DFT results

Within DFT-r2SCAN, Sr2CuRuO6 (space group C2/m) is found to have a magnetic moment of 0.0 μB per atom.
The (110) surface of elpasolite Rb2NaNiF6 (11.8 Å film) was studied in HSEsol, where its magnetic moment equals 0.1 μB per atom.
Ba4ZnPu3O12 (space group P-1) was studied in r²SCAN+U, where its magnetic moment equals 0.2 μB per atom.
Within r²SCAN+U, La3VO6 (space group Cmc21) (remark: the magnetic order is undecided) is found to have a magnetic moment of 0.2 μB per atom.
In2CrF4 (space group I4/mmm) was studied in r²SCAN+U, where its magnetic moment equals 0.6 μB per atom.
CaCrF5 (space group C2/c) was studied in r²SCAN+U, where its magnetic moment equals 0.0 μB per atom.
Within DFT-r2SCAN, Cd2TaNbO6 (space group Ima2) is found to have a magnetic moment of 0.0 μB per atom.
Within r²SCAN+U+rVV10, Pb4Fe3ScO4(BO3)4 (space group P-1) is found to have a magnetic moment of 0.2 μB per atom.
Within DFT-r2SCAN, Fe4ZnGa11 (space group P2/m) is found to have a magnetic moment of 0.0 μB per atom.
Within DFT-r2SCAN, Co2AlGe (space group P4/mmm) is found to have a magnetic moment of 0.3 μB per atom.
Within r²SCAN+rVV10, K3Ac2NpSe6 (space group C2/m) is found to have a magnetic moment of 0.0 μB per atom.
EuS2 (space group P21/c) was studied in r²SCAN+SOC, where its magnetic moment equals 2.1 μB per atom.